Formula & Symmetry & System & Functional & Remark & Result \\
\hline
C2H8CdCl3N & P21/c & - & r²SCAN+rVV10 & - & bulk modulus 17 GPa \\
CsTlGeOSe$_2$ & C2/m & - & r²SCAN + spin-orbit coupling & - & valence spin splitting 0.00 meV; valence spin splitting coefficient α 0.00 eV Å; conduction spin splitting 0.00 meV; conduction spin splitting coefficient α 0.00 eV Å \\
Ti$_2$Nb$_2$VB$_6$ & Cmmm & - & DFT (r2SCAN) & - & permittivity at 633 nm (ε1) 2.4; permittivity at 633 nm (ε2) 19 \\
BaYLiSe$_3$ & P2$_1$/m & - & DFT (PBEsol) & - & electron effective mass 0.43 m_e \\
a-ZrAlHfO$_x$N$_y$ (Zr:Al:Hf = 42:30:28, O:N = 90:10) & - & - & r²SCAN+rVV10 & a learned potential made the glass & density 6.276 g/cm³; Young's modulus 154.996 GPa; mean coordination of the cations 5.847; mean bond length 2.060 Å; formation energy -3.341 eV/atom \\
ScCo$_5$Al$_4$ & P4/mmm & - & DFT (r2SCAN) & - & field gradient Vzz (Sc) -2.24 ×10²¹ V/m²; field gradient's asymmetry (Sc) 0.54; quadrupole coupling size (Sc) 11.9 MHz; highest NQR line (Sc) 2.47 MHz \\
NiSi$_3$P$_2$ & P1 & - & DFT (r2SCAN) & - & formation energy -0.24 eV/atom \\
Cs$_3$Bi$_2$ScS$_6$ & C2/m & - & r²SCAN+rVV10 & - & electron mass (at 2° from a) 0.38 m_e; electron mass (along b) 0.42 m_e; electron mass (at 2° from the normal to the ab plane) 3.5 m_e \\
Nb4GeSiC2 & P-6m2 & - & DFT (r2SCAN) & - & elastic constant (C11) 306 GPa; elastic constant (C12) 139 GPa; elastic constant (C13) 171 GPa; elastic constant (C33) 328 GPa; elastic constant (C44) 185 GPa \\
Ni$_2$CuAl$_3$ & P4/mmm & - & DFT (r2SCAN) & - & wavelength (dip in reflectance) 710 nm; reflectance (dip in reflectance) 39 % \\
Fe$_4$Co & I4/m & - & DFT (r2SCAN) & - & reflectance (450 nm) 51 %; reflectance (550 nm) 51 %; reflectance (633 nm) 54 %; reflectance (650 nm) 55 % \\
MnCoNi2 & P4/mmm & - & r²SCAN + spin-orbit coupling & - & magnetic anisotropy constant 1.24 MJ/m³; magnetic anisotropy energy 0.088 meV per magnetic atom; magnetic anisotropy field 1.8 T; magnetic hardness parameter 0.71; bound on the energy product 611 kJ/m³; spin magnetisation 1.75 T \\
VN & I4$_1$md & at a temperature of 600 K & DFT (r2SCAN) & - & cubic forces at classical thermal displacements percent of harmonic 13; four phonon percent of heat carrying phonons scattering 4; tunnelling percent of conductivity 1 \\
Rh2Te2IBr & Cm & at 300 K & r²SCAN+rVV10 & - & median speed (heat carriers along the worst direction) 0.61 km/s; median lifetime (heat carriers along the worst direction) 28 ps \\
ScCrO$_3$ & R3c & - & DFT (r2SCAN) & - & bulk modulus 205 GPa \\
Sc$_2$Ni$_2$In & P4/mbm & - & DFT (r2SCAN) & - & unscreened plasma energy of free electrons 3.54 eV; least unscreened plasma energy over polarisations 2.75 eV; lowest plasmon 13.64 eV; plasmonic quality −ε1/ε2 at 633 nm 0.18; sunlight absorbed by an opaque piece 38 %; daylight through a 10 nm film 26 % \\
In$_3$AlP$_2$Sb$_2$ & Cmm2 & - & evGW0@r²SCAN & - & calculated band gap 0.68 eV \\
InGa$_3$P$_4$ & Pm-3m & - & optB88-vdW & - & density of states within about 0.4 eV of the Fermi level 0.517 states/eV per atom \\
BiSb$_2$GaSe$_6$ & - & Zn substitutional on Ga in a sheet, 1 of 4 replaced & DFT-LDA & doubtful & work function 5.50 eV \\
NbRh$_5$Ge & P4/mmm & - & DFT (r2SCAN) & - & reflectance (450 nm) 63 %; reflectance (550 nm) 58 %; reflectance (633 nm) 52 %; reflectance (650 nm) 53 % \\
tetragonal Cu$_2$S(101)/tetragonal BaTiO$_3$(100) stack & - & - & r²SCAN+rVV10 with HSE06 band edges & - & valence offset (film less substrate) 0.566 eV; conduction offset (film less substrate) -1.40 eV \\
Ca2Ir2Zn3Ga & Cm & - & DFT (r2SCAN) & - & shear modulus 26.0 GPa; Young's modulus 67.5 GPa; Poisson ratio 0.30; density 7.98 g/cm³; hydrostatic bulk modulus 50.8 GPa; universal anisotropy index 1.7 \\
MgZn$_4$Te$_5$ & I-4 & temperature: 300 & hybrid DFT (HSE06) & - & lattice thermal conductivity in its best direction at 300 K by the Boltzmann equation in HSE06 13.95 W/(m K); mean lattice thermal conductivity with one isotope of each element at 300 K by the Boltzmann equation in HSE06 14.34 W/(m K); share of the heat-carrying phonons' scattering that is by four-phonon collisions at 300 K by the Boltzmann equation in HSE06 19.2 %; free path beyond which half of the heat is carried at 300 K by the Boltzmann equation in HSE06 517.7 nm; lattice thermal conductivity along a at 300 K by the Boltzmann equation in HSE06 13.95 W/(m K); lattice thermal conductivity along b at 300 K by the Boltzmann equation in HSE06 13.95 W/(m K) \\
ZrO2 & Pca21 & Y on Zr's site & hybrid DFT (HSE06) & - & transition level above valence band (+1/-1) 0.84 eV; transition level below conduction band (+1/-1) 4.67 eV \\
HgB$_2$C$_8$N$_8$ & P-3m1 & (0001) in-plane biaxial strain of +1.5% & HSE06+BSE & - & binding energy of the lowest direct exciton 2.113 eV; energy of the lowest bright exciton 5.501 eV; refractive index at 589 nm with excitons 1.630 \\
AgCrHfS$_4$ & P2/m & - & DFT (r2SCAN) & - & bulk modulus 60 GPa \\
GaAlAs2 & Pmc21 & - & hybrid DFT (HSE06) & - & volume 22.9 Å³/atom \\
Zr$_2$Nb$_2$C$_3$ & C2/m & - & DFT (r2SCAN) & - & formation energy -0.84 eV/atom \\
Al$_2$BP$_3$ & I-4m2 & - & DFT (PBEsol) & - & formation energy -0.31 eV/atom \\
Rh$_4$NiCu & P3m1 & uniaxial strain ∥ [0001]: -0.8% & DFT (PBEsol) & - & calculated band gap 0.00 eV \\
TcP$_3$ & Pnma & - & r²SCAN + spin-orbit coupling & The undoped crystal's own electrons and holes change the coefficient by 10 μV/K or more up to 10¹⁹ per cm³ at 600 K and up to 10²⁰ at 900 K, and the second set's often at heavier doping and lower temperature too. Those values, of which some even have their sign reversed, hang on the gap, and on giving electrons and holes the same relaxation time. r2SCAN usually makes a gap too narrow. HSE06 gives these bands a gap of 0.90 eV & undoped conductivity over relaxation time (300 K) 0.00029 ×10¹⁸ per Ω m s; undoped conductivity over relaxation time (600 K) 0.093 ×10¹⁸ per Ω m s; undoped conductivity over relaxation time (900 K) 0.82 ×10¹⁸ per Ω m s \\
ZnGa2Al & P4/mmm & - & DFT (r2SCAN) & - & field gradient Vzz (Zn) 0.87 ×10²¹ V/m²; field gradient's asymmetry (Zn) 0.00; quadrupole coupling size (Zn) 2.55 MHz; highest NQR line (Zn) 0.766 MHz; field gradient Vzz (Ga) 2.10 ×10²¹ V/m²; field gradient's asymmetry (Ga) 0.48 \\